Calculated properties

compound; space group; case; method; remark; result
B2 Bi1 Lu1 O6; R3̄; -; r2SCAN meta-GGA; -; "elastic constant C11 268 GPa; elastic constant C12 117 GPa; elastic constant C13 109 GPa; elastic constant C33 154 GPa; elastic constant C44 61.7 GPa; elastic constant C14 28.0 GPa"
TiCo2NiAl2; Amm2; -; PET-OMat-S (machine-learned potential); -; incompressibility 158 GPa
Ce2 Pu1 S6 Y3; C2/m; -; HSE06 hybrid DFT; -; calculated energy gap 0.00 eV
Cr1 F5 O1 Tc1; P2/c; -; r2SCAN+U; -; E_form -2.56 eV per atom
Al1 Pt5 Sc2; Pbam; -; r2SCAN meta-GGA; -; "main component V_zz of the EFG tensor at Sc -0.97 ×10²¹ V/m²; (V_xx − V_yy)/V_zz at the Sc site 0.17; absolute value of eQV_zz/h at the scandium nucleus 5.18 MHz; highest nuclear quadrupole resonance frequency of scandium 1.11 MHz; main component V_zz of the EFG tensor at Al 1.49 ×10²¹ V/m²; (V_xx − V_yy)/V_zz at the Al site 0.90"
R-3m RbErO2(0001) on P63/mmc InSe(0001); -; -; r2SCAN+rVV10 with HSE06 band edges; 4f levels left out; "VBO (RbErO₂ relative to InSe) 0.730 eV; CBO (RbErO₂ relative to InSe) 4.70 eV"
Cl1 O3 Se1 Tm1; Pnma; (001)-oriented surface, top layer Cl, then O; r2SCAN meta-GGA; -; surface energy γ 0.80 J/m2
Ge1 Os1; P2₁3; (221)-oriented surface; r2SCAN meta-GGA; may be polar; surface energy γ 1.84 J/m2